Computed values

Task: estimate the rev-vdW-DF2 result for monoclinic Ge2ICl7 (Cm).
Answer: magnetic moment per formula unit 0.00 μB

Task: estimate the DFT-r2SCAN result for orthorhombic InO(OH) (indium oxyhydroxide) (Pmn21).
Answer: magnetic moment per formula unit 0.00 μB

Q: What does r2SCAN+rVV10 give for rhombohedral NiCO3 (nickel(II) carbonate) (R-3c)?
A: The magnetic moment per formula unit is 0.00 μB.

Q: What does DFT-r2SCAN give for orthorhombic Zr2Ti3Ge4 (Pnma)?
A: The magnetic moment per formula unit is 0.00 μB.

Task: estimate the DFT-r2SCAN result for orthorhombic La2MgO4 (Cmce).
Answer: magnetic moment per formula unit 0.00 μB

Task: estimate the DFT-HSE06 result for monoclinic Rb2Zn3Te2Se2 (C2).
Answer: magnetic moment per formula unit 0.00 μB

Q: What does DFT-r2SCAN give for orthorhombic ThMn5 (Amm2) (remark: the magnetic order is undecided)?
A: The magnetic moment per formula unit is 3.21 μB.

Task: estimate the DFT-r2SCAN result for hexagonal URuGa (P-62m).
Answer: magnetic moment per formula unit 2.04 μB